First-principles data

According to r2SCAN-L, CsSrCaO6I (space group #146) (remark: doubtful: it includes the strain energy of another functional's geometry) has a formation energy of -1.8 eV per atom.

According to MACE-MPA-0 (machine-learned potential), Sr2Os4GeP3 (space group Amm2) has a formation energy of -0.6 eV per atom.

At the r2SCAN meta-GGA level, TiV4Pt5 (space group #123) shows a formation energy of -0.7 eV per atom.

At the r2SCAN+rVV10 level, Au2UI8 (space group #2) shows a formation energy of -0.5 eV per atom.

According to r2SCAN meta-GGA, GaAlAsBi (space group #26) has a formation energy of -0.2 eV per atom.

At the r2SCAN meta-GGA level, KBiO2 (space group #15) shows a formation energy of -1.5 eV per atom.

According to r2SCAN meta-GGA, ScMgIr2 (space group #123) has a formation energy of -0.8 eV per atom.

At the DFT (PBEsol) level, ordered Sr0.25Ca0.75Po (space group #221) shows a formation energy of -1.4 eV per atom.

At the r2SCAN+rVV10 level, K2NaYBr6 (space group P21/c) shows a formation energy of -2.0 eV per atom.

At the r2SCAN meta-GGA level, LaNiAl4 (space group #51) shows a formation energy of -0.5 eV per atom.

According to r2SCAN meta-GGA, Hf2TiC3 (space group Pnma) has a formation energy of -1.0 eV per atom.

At the r2SCAN meta-GGA level, ordered W0.5Mo0.5S2 (space group #62) shows a formation energy of -0.9 eV per atom.

At the r2SCAN meta-GGA level, Sr2CaAg2 (space group #127) shows a formation energy of -0.2 eV per atom.

At the DFT (PBEsol) level, perovskite samarium chromite shows a formation energy of -2.8 eV per atom.

According to MACE-MPA-0 (machine-learned potential), Ta4RhAl (space group #97) has a formation energy of -0.2 eV per atom.

According to DFT-LDA, Al3PAsSb (space group P3m1) has a formation energy of -0.4 eV per atom.

According to HSE06 hybrid DFT, Nb2Mn (space group I4/mmm) (remark: doubtful: it includes the strain energy of another functional's geometry) has a formation energy of 0.4 eV per atom.

When CaSi2 (C12, R-3m) is measured, the formation enthalpy is -151 kJ/mol, or -0.522 eV/atom (298 K). According to SCAN, calcium disilicide (CaSi2) (space group #212) (remark: doubtful: it includes the strain energy of another functional's geometry) has a formation energy of -0.3 eV per atom.

At the r2SCAN meta-GGA level, ScMgNiRh (space group #216) shows a formation energy of -0.6 eV per atom.

According to r2SCAN+rVV10, Rb2ScNpSe4 (space group #10) has a formation energy of -1.8 eV per atom.

According to r2SCAN meta-GGA, MnCrN2 (space group #194) has a formation energy of -0.5 eV per atom.

According to r2SCAN meta-GGA, WMo2O8 (space group #164) has a formation energy of -2.1 eV per atom.

At the r2SCAN+rVV10 level, NiAgCu3 (space group R3m) (remark: doubtful: it includes the strain energy of another functional's geometry) shows a formation energy of 0.1 eV per atom.

At the PET-OMAD-S (machine-learned potential) level, Nb3Mo2 (space group #139) shows a formation energy of -0.1 eV per atom.